Simulation summary

* Ce2Mn3Cu9As7 [P-6]: DFT-r2SCAN unit cell volume 339.1 Å³, number of formula units Z 1, volume per atom 16.15 Å³
* IrSbSe [Pmn2_1, orthorhombic]: PET-MAD-S 1.6 (machine-learned potential) unit cell volume 126.4 Å³, number of atoms in the cell 6
* Hg4Sn3PbS4 (mercury tin lead sulfide) [P3m1, trigonal]: HSE12s (remark: doubtful: it relaxed to a cell whose proportions differ from the given one's by over 8%) volume of the conventional unit cell 343.4 Å³, number of formula units Z 1
* CdGeILa [R-3m, rhombohedral]: PET-OMat-S+D3(BJ) (machine-learned potential) unit cell volume (hexagonal axes, Z = 6) 739.4 Å³
* intermetallic Nb6MoNi5 [Immm, orthorhombic]: DFT-PBEsol unit cell volume 346.9 Å³, number of formula units Z 2
* LaPrTe2 [R-3m]: r²SCAN+rVV10 volume of the conventional unit cell (hexagonal axes, 12 atoms) 397.0 Å³, volume per atom 33.08 Å³
* CFe2Si2Y2 [C2/m, monoclinic]: DFT-HSE06 volume of the unit cell 210.6 Å³, number of formula units Z 2
* CSi7 [Cm]: GFN1-xTB (tight binding) cell volume 302.1 Å³, number of atoms in the cell 16
* intermetallic MoAl3 [P6_3/mmc, hexagonal]: vdW-DF3-opt2 cell volume (Z = 2) 121.5 Å³
* Sr2AlBiO6 [Fm-3m]: DFT-r2SCAN volume of the unit cell (40 atoms) 503.2 Å³
* BaGd2ZnO5 [Pnma]: RPBE conventional cell volume 543.2 Å³, number of atoms in the cell 36, volume per atom 15.09 Å³
* Al5GaN2As4 [Cm]: DFT-r2SCAN unit cell volume 438.3 Å³, number of atoms in the cell 24
* Sc4SnO8 (scandium tin oxide) [C2/m, monoclinic]: DFT-r2SCAN unit cell volume 329.5 Å³, number of atoms in the cell 26
* intermetallic Ti3Ni12Zn [P4/mmm, tetragonal]: DFT-r2SCAN cell volume (Z = 1) 180.5 Å³
* intermetallic Th2Ni17 [P6_3/mmc, hexagonal]: DFT-r2SCAN volume of the conventional unit cell (Z = 2) 476.1 Å³
* LaZr2TiN5 (lanthanum zirconium titanium nitride) [Pnma, orthorhombic]: DFT-r2SCAN volume of the unit cell 454.7 Å³, number of formula units Z 4
* Ba3FeO7Sb [I4mm, tetragonal]: r²SCAN+U unit cell volume 362.6 Å³, number of atoms in the cell 24
* intermetallic ScMgNi [Cmcm, orthorhombic]: DFT-r2SCAN volume of the unit cell 222.5 Å³, number of atoms in the cell 12
* L12 CuNi3: MACE-MPA-0 (machine-learned potential) conventional cell volume (4 atoms) 44.75 Å³
* MoReS4 (molybdenum rhenium sulfide) [Pmmn, orthorhombic]: DFT (LDA) volume of the unit cell 198.8 Å³, number of formula units Z 2
* BaSnS3 (barium tin sulfide) [C2/m, monoclinic]: MACE-MPA-0 (machine-learned potential) unit cell volume 593.5 Å³, number of formula units Z 4
* intermetallic HfTiPt2W2 [Imm2, orthorhombic]: DFT-r2SCAN conventional cell volume 206.2 Å³, number of formula units Z 2
* AuCu3-type Tl3Y [Pm-3m, cubic]: DFT-r2SCAN conventional cell volume (4 atoms) 105.1 Å³
* Pt2ZrTeSe5 [Cm]: WC conventional cell volume (18 atoms) 427.2 Å³, volume per atom 23.73 Å³